Computed values

We ran r²SCAN on Y3Ag5Al6 (space group Immm) and found that its unscreened plasma energy of free electrons is 3.76 eV, its least unscreened plasma energy over polarisations is 2.67 eV, its lowest plasmon is 13.32 eV, its plasmonic quality −ε1/ε2 at 633 nm is 0.31, its sunlight absorbed by an opaque piece is 39 % and its daylight through a 10 nm film is 25 %.